We ran r2SCAN+SOC on Al1 Co1 Pt1 Ru1 in F4̄3m, No. 216 and found that its net moment is 0.66 μB/atom. We ran DFT (r2SCAN) on C1 Fe1 Nb2 in P6₃/mmc, No. 194 and found that its net moment is 0.53 μB/atom.